First-principles data

formula  space group  functional  E_f [eV per atom]
Li4TlRuO6 (lithium thallium ruthenium oxide)  C2, No. 5  r2SCAN meta-GGA  -1.58